Calculated properties

fcc Al(100) on tetragonal TlInTe2(211), lattice match 4
functional: r2SCAN+rVV10
remark: this method failed a lab check: work of separation
work of separation W_sep: 0.628 J/m2

orthorhombic AgCu2PS4(010) on orthorhombic YCuS2(100)
functional: r2SCAN+rVV10
work of separation W_sep: 0.633 J/m2
shortest interatomic distance across the interface: 2.27 angstrom
dipole-induced potential shift at the interface: -0.0536 eV

rhombohedral LaAlO3(10-14) on fluorite CaF2(110)
functional: r2SCAN+rVV10
work of separation W_sep: 1.06 J/m2
shortest interatomic distance across the interface: 2.27 angstrom
dipole-induced potential shift at the interface: 1.61 eV

I41/amd ZrSiO4(110) on Pnma Ca2Ge(100)
functional: r2SCAN+rVV10
work of separation W_sep: 0.84 J/m2
shortest interatomic distance across the interface: 2.24 angstrom
dipole-induced potential shift at the interface: 1.28 eV

cubic RuAl(110) on hcp Er(0001), lattice match 2
functional: r2SCAN+rVV10
work of separation W_sep: 3.96 J/m2
shortest interatomic distance across the interface: 2.69 angstrom
work function difference (RuAl minus Er): 1.46 eV

P4/nmm ZrSiSe(001) on P4/mbm Nb3B2(100)
functional: r2SCAN+rVV10
work of separation W_sep: 1.61 J/m2
shortest interatomic distance across the interface: 2.48 angstrom
work function difference (ZrSiSe minus Nb3B2): 0.94 eV

orthorhombic SrSnO3(010) on orthorhombic SrHfO3(010)
functional: r2SCAN+rVV10
work of separation W_sep: 3.20 J/m2
shortest interatomic distance across the interface: 2.04 angstrom
dipole-induced potential shift at the interface: 1.80 eV

Pb(111)/VN(001)
functional: r2SCAN+rVV10
work of separation W_sep: 0.860 J/m2
metal–substrate work of adhesion W_a (not exceeding 2σ_metal): 0.859 J/m2
Young–Dupré contact angle: 32.3 deg
interlayer distance at the interface: 2.79 angstrom

Im-3m Ta(110) on P63mc InN(0001)A, fit 2
functional: r2SCAN+rVV10
remark: this method failed a lab check: work of separation
work of separation W_sep: 4.19 J/m2

cubic LaS(100) on cubic GaP(110)
functional: r2SCAN+rVV10
remark: this method failed a lab check: work of separation
work of separation W_sep: 1.14 J/m2

cubic KTaO3(110) on cubic ZnSe(110)
functional: r2SCAN+rVV10
work of separation W_sep: 0.869 J/m2
shortest interatomic distance across the interface: 2.05 angstrom
dipole-induced potential shift at the interface: -1.93 eV

P-3m1 ZrTe2(0001) on P63/mmc Ti2AlC(0001)
functional: r2SCAN+rVV10
work of separation W_sep: 2.06 J/m2
shortest interatomic distance across the interface: 2.66 angstrom
work function difference (ZrTe2 minus Ti2AlC): 0.223 eV